First-principles data

compound; space group; functional; result
NpTl2Li2S4; #12; DFT (r2SCAN); "NN Li–S separation 2.41 Å; NN Np–S separation 2.71 Å; NN Tl–S separation 3.27 Å"
Ti2CrNiIr2Al2; P-4m2; DFT (r2SCAN); "NN Ir–Al separation 2.59 Å; NN Ni–Al separation 2.59 Å; NN Ti–Ir separation 2.61 Å; NN Ti–Ni separation 2.61 Å; NN Ti–Cr separation 2.62 Å"
PtCOI2; #15; r²SCAN+rVV10; "NN C–O separation 1.14 Å; NN Pt–C separation 1.85 Å; NN Pt–I separation 2.63 Å"
RhFrH4; #15; DFT (r2SCAN); "NN Rh–H separation 1.56 Å; NN Fr–H separation 2.91 Å"
Au6Ti2Hf; #12; DFT (r2SCAN); "minimum Au–Au interatomic distance 2.82 Å; NN Hf–Au separation 2.83 Å; NN Ti–Au separation 2.84 Å"
C15H15FN2O3; #2; r²SCAN+rVV10; "NN H–N separation 1.03 Å; NN C–H separation 1.08 Å; NN C–O separation 1.21 Å; NN C–F separation 1.34 Å; NN C–N separation 1.34 Å; minimum C–C interatomic distance 1.38 Å"
ordered Hf0.5Ti0.5Al; #123; DFT (r2SCAN); "NN Ti–Al separation 2.84 Å; minimum Hf–Hf interatomic distance 2.91 Å"
La2PdS3; C2/c; r²SCAN+rVV10; "NN Pd–S separation 2.33 Å; NN La–S separation 2.87 Å"
In3Ni5; #65; DFT (r2SCAN); "NN Ni–In separation 2.56 Å; minimum Ni–Ni interatomic distance 2.65 Å"
Ba2Pt2In; Immm; DFT (r2SCAN); "NN Pt–In separation 2.80 Å; NN Ba–Pt separation 3.35 Å"
AlHgBr4; #2; r²SCAN+rVV10; "NN Al–Br separation 2.29 Å; minimum Hg–Hg interatomic distance 2.58 Å"
RbCoBr4; I41/amd; r²SCAN+U+rVV10; "NN Co–Br separation 2.32 Å; NN Rb–Br separation 3.41 Å"
Ga2Pd8As; #12; DFT (r2SCAN); "NN Pd–Ga separation 2.45 Å; NN Pd–As separation 2.46 Å"
RhPd2Cu5; I4/mmm; DFT (r2SCAN); "minimum Cu–Cu interatomic distance 2.51 Å; NN Rh–Cu separation 2.51 Å; NN Pd–Cu separation 2.59 Å"
γ-dicalcium silicate; -; DFT (r2SCAN); "NN Si–O separation 1.63 Å; NN Ca–O separation 2.29 Å"
Hf2CaN3; #194; DFT (r2SCAN); "NN Hf–N separation 2.20 Å; NN Ca–N separation 2.48 Å"
La4P3; #166; r²SCAN+rVV10; NN La–P separation 2.91 Å
RhCoLa4; #12; DFT (r2SCAN); "NN La–Co separation 2.77 Å; NN La–Rh separation 2.86 Å"
BiNi2La5; #140; DFT (r2SCAN); "NN La–Ni separation 3.03 Å; NN La–Bi separation 3.49 Å"
MgCoGa; I4mm; DFT (r2SCAN); "NN Co–Ga separation 2.46 Å; NN Mg–Co separation 2.70 Å"
Hf2YB6; #191; DFT (r2SCAN); "minimum B–B interatomic distance 1.79 Å; NN Hf–B separation 2.56 Å; NN Y–B separation 2.59 Å"
ScCo2Al10; Cmcm; DFT (r2SCAN); "NN Co–Al separation 2.47 Å; minimum Al–Al interatomic distance 2.57 Å; NN Sc–Al separation 3.02 Å"
MgTiO3 (magnesium titanate); #140; DFT (r2SCAN); "NN Ti–O separation 1.87 Å; NN Mg–O separation 2.25 Å"
SnAuSr; #12; DFT (r2SCAN); "NN Au–Sn separation 2.79 Å; NN Sr–Au separation 3.33 Å"
Mo2ZnBaO8; #164; DFT (r2SCAN); "NN Mo–O separation 1.75 Å; NN Zn–O separation 2.06 Å; NN Ba–O separation 2.79 Å"
CsBa(CO3)F; P-6m2; DFT (r2SCAN); "NN C–O separation 1.29 Å; NN Ba–F separation 2.57 Å; NN Cs–O separation 3.22 Å"
CuTeSe2; Cm; r²SCAN+rVV10; "NN Cu–Se separation 2.35 Å; NN Te–Se separation 2.56 Å"
V2Ba3O7; #139; r²SCAN+U; "NN V–O separation 1.83 Å; NN Ba–O separation 2.69 Å"
AlLa3Ge2; #62; DFT (r2SCAN); "NN Al–Ge separation 2.56 Å; NN La–Ge separation 3.14 Å"
Co2HfSc; #123; DFT (r2SCAN); "NN Hf–Co separation 2.70 Å; NN Sc–Co separation 2.77 Å"
DySm3Li4Te8; #166; r²SCAN+rVV10; "NN Li–Te separation 3.03 Å; NN Dy–Te separation 3.08 Å; NN Sm–Te separation 3.12 Å"
AlKSiS4; #82; r²SCAN+rVV10; "NN Si–S separation 2.14 Å; NN Al–S separation 2.26 Å; NN K–S separation 3.00 Å"